Calculated properties

AuTaS3 [Cmcm] | r²SCAN | bulk modulus 103 GPa
strontium silver germanide SrAg4Ge3 [P4/mmm] | MACE-MPA-0 (machine-learned potential) | bulk modulus 61 GPa
La-Y-Co-Sn compound La2YCoSn [P4/mmm] | r²SCAN | bulk modulus 58 GPa
magnesium iridium boride MgIr4B3 [Pmmm] | r²SCAN | bulk modulus 250 GPa
Al1 Ga4 N3 O3 [Pmm2] | HSE | bulk modulus 123 GPa
barium tin oxide BaSn2O3 [C2/c] | r²SCAN | bulk modulus 44 GPa
titanium platinum nitride Ti3PtN [Pm-3m] | r²SCAN | bulk modulus 217 GPa
Be1 Ga1 N3 Si1 [C222] | r²SCAN | bulk modulus 225 GPa
Ge2 La1 Nb1 O8 [I-4m2] | PET-OMat-S (machine-learned potential) | bulk modulus 159 GPa
Ba2 Br2 C1 N2 [C2/m] | GGA-PBEsol | bulk modulus 37 GPa
nickel beryllium phosphide Ni2Be2P [P-3m1] | r²SCAN | bulk modulus 167 GPa
La-Ru-Zn compound La2RuZn6 [C2/m] | r²SCAN | bulk modulus 65 GPa
titanium iridium telluride Ti3IrTe6 [R-3] | r²SCAN | bulk modulus 56 GPa
Co-Ni-Sn compound Co2NiSn3 [Cmmm] | r²SCAN | bulk modulus 112 GPa
strontium iridium tin antimonide SrIr2SnSb [P4/nmm] | r²SCAN | bulk modulus 121 GPa
Cr4Al13Ge4 [F-43m] | r²SCAN | bulk modulus 105 GPa